Calculated properties

- Si3C2Sn (P3m1): GGA-PBEsol cell volume V 181.4 Å³, number of atoms in the cell 12
- triclinic MgIn3Bi (P-1): r2SCAN+rVV10 unit cell volume 262.4 Å³, number of atoms in the cell 10, volume per atom 26.24 Å³